Computed values

Compound; Symmetry; System; Theory; Remark; Result; lab value
AgAu₅In₄Sb₄; P-1, #2; -; r2SCAN; -; N(E) within ~0.4 eV of EF 0.367 states/eV per atom; -
BaH2; Pnma; -; PBEsol; -; E_form -0.56 eV/atom; formation enthalpy -40.9 kcal/mol (298 K)
Ba₇Cl₂F₁₂; P-6, #174; electrons; r2SCAN with spin–orbit coupling; -; "peak relaxation-time-normalized power factor at 300 K 3.5 ×10¹⁰ W/(m K² s); peak relaxation-time-normalized power factor at 600 K 9.2 ×10¹⁰ W/(m K² s); peak relaxation-time-normalized power factor at 900 K 14 ×10¹⁰ W/(m K² s)"; -
CuCrZrS4; P2/m; -; r2SCAN shifted to the HSE06 gap; -; "computed blueshift of the absorption onset from the bandgap 0.00 eV; photon energy at which the direct absorption coefficient reaches 10 μm⁻¹ 1.53 eV; direct absorption coefficient at 589 nm 27 per μm; photovoltaic efficiency limit of a 0.5 μm film from direct optical transitions 24.9 %"; -
Ca2Au2Ga; C2/m; -; r2SCAN; -; "bare plasma frequency ωpl 3.36 eV; rms electron group velocity at EF 4.04 ×10⁵ m/s; figure of merit ρ0λ 19.4 ×10⁻¹⁶ Ω m²; smallest principal plasma frequency 2.55 eV; maximum Drude plasma frequency 4.02 eV; resistivity × MFP along the best axis 14.2 ×10⁻¹⁶ Ω m²"; -
amorphous S₅₂Ge₄₈; -; -; r2SCAN with HSE06's shift; "a learned potential made the glass; this method failed a lab check: Tauc gap, between like materials"; computed E_Tauc 1.020 eV; -
HfS₂; R-3m, #166; Zr_Hf center, growth conditions giving the lowest defect formation energy; r2SCAN+rVV10 with HSE06 band edges; -; energy of formation for net charge 0 with the electron chemical potential at the VBM 0.07 eV; -
Ge₂Nb₂N₅; P-3m1, #164; -; r2SCAN; the magnetic order is undecided; "largest local moment 0.21 μB; μ0M 0.11 T; abs((N_↑ − N_↓)/(N_↑ + N_↓)) at EF 87 %; energy of the lowest non-ferromagnetic order relative to the ferromagnetic state 0.0 meV per magnetic atom"; -
Y₂Al₂SnSi; Amm2, #38; -; r2SCAN; -; average interband contribution to Im(ε) in the 800–2500 nm range 29; -
HfNi₂As; P6₃/mmc, #194; -; r2SCAN; -; "reflectance (λ = 450 nm) 40 %; reflectance (λ = 550 nm) 45 %; reflectance (λ = 633 nm) 46 %; reflectance (λ = 650 nm) 45 %"; -
Ba4Mg(CN2)4F2; P21/c; -; an estimate of Ce³⁺'s light (r2SCAN+U ΔSCF and a learned potential's force constants); -; "Ce(III) luminescence Stokes shift (est.) 0.31 eV; estimated spectral width of each of the two luminescence bands of trivalent cerium at 300 K 224 meV"; -
RbCmSe₂; R-3m, #166; -; r2SCAN+rVV10; -; abs(ms) on Cm (SOC) 6.60 μB; -
P63/mmc MoSe2(0001) on P2/c LuTaO4(010); -; -; r2SCAN+rVV10 with HSE06 band edges; -; "ΔEv (MoSe₂ relative to LuTaO₄) 3.43 eV; ΔEc (MoSe₂ relative to LuTaO₄) -0.88 eV"; -
BiMnInO₆; P-31c, #163; for T = 300 K; r2SCAN+U; -; "median mean free path of heat carriers 73 nm; median group velocity vg of the heat carriers 2.9 km s⁻¹; κ-weighted median phonon relaxation time 23 ps"; -
TaNi₂B₂; I4/mmm, #139; -; r2SCAN; -; magnetic moment 0.00 μB/atom; -
SrGe₂P₂; P4₂mc, #105; O_P center; HSE06; -; "ε(+/−) − Ev 0.81 eV; Ec − ε(+/−) 0.31 eV"; -